r²SCAN run on MnSb4Se8 (R-3m, #166), +0.8% biaxial strain parallel to (0001) finished: calculated band gap = 0.00 eV
GFN1-xTB (tight binding) run on ordered Al0.5In0.5P (Cm, #8) finished: volume = 23.8 Å3/atom
SOGGA run on O6PbSc2Ti (R3, #146), +3.6% biaxial strain parallel to (0001) finished: average high-frequency dielectric constant = 6.279, mean long-wavelength refractive index = 2.506, ne − no = -0.136
r2SCAN with hybrid band edges run on a-Si0.6Ti0.4O1.22N0.52/GaN interface (remark: a learned potential made the glass; this method failed a lab check: barrier for electrons) finished: CBO (Si0.6Ti0.4O1.22N0.52 relative to GaN) = 1.453 eV
r²SCAN run on Al6GeHf2 (C2/m, #12) finished: E_form = -0.28 eV/atom
r²SCAN run on GePtSc2 (P2_1/m, #11) (remark: metallic, and in good metals electrons carry most of the heat) finished: K/μ = 2.00, longitudinal acoustic velocity = 4.90 km/s, speed of sound (transverse waves) = 2.68 km/s, average sound velocity = 2.99 km/s, θD = 333 K, minimal lattice thermal conductivity (k_min) = 0.80 W/m·K
r²SCAN run on ordered Mg2In2.5Ga0.5 (P4/mmm, #123) finished: stiffness coefficient c11 = 76.0 GPa, stiffness coefficient c12 = 33.8 GPa, stiffness coefficient c13 = 32.5 GPa, stiffness coefficient c33 = 84.2 GPa, stiffness coefficient c44 = 14.3 GPa, stiffness coefficient c66 = 20.1 GPa
r²SCAN run on shandite-type Pb2Rh3S2 finished: n(S 3p) per atom summed over filled states = 4.4, EF-referenced center of mass of the occupied S 3p partial DOS = -4.42 eV
r²SCAN run on pentlandite nonacobalt octasulfide finished: E_form = -0.43 eV/atom; vs lab value: formation enthalpy = -197 kcal/mol (298 K)
PBEsol+D3 run on ordered GaAlSTe1.5Se0.5 (P1, #1) finished: calculated band gap = 1.59 eV
r2SCAN+rVV10 run on a-C53Si47 (mass density 2.746 g cm⁻³) (remark: a learned potential made the glass; this method failed its lab check; its conductivities tend to be low) finished: κAF at 600 K = 1.66 W/m·K
r2SCAN+rVV10 run on F10Hg3Nb2O4S (Fdd2, #43) finished: volume = 15.6 Å3/atom